| Crystal | Method | ρ$_{calc}$ [g/cm3] | E$_{hull}$ (compound itself excluded from the hull) [meV per atom] | Cohesive energy [eV/atom] | Density of states at the Fermi level [per eV per atom] | measured |
|---|---|---|---|---|---|---|
| β-lead dioxide | DFT-r2SCAN | 9.39 | -45 | 3.80 | 0.04 | density = 9375 kg/m³ (tetragonal, 293 K), cohesive energy = 3.3235 eV per atom (tetragonal, 0 K) |